Simulation summary

Crystal & Symmetry & Functional & Volume of the conventional unit cell (18 atoms) [Å³] \\
\hline
tetragonal Au5 Ru4 & No. 139 & r2SCAN+rVV10 & 280.4 \\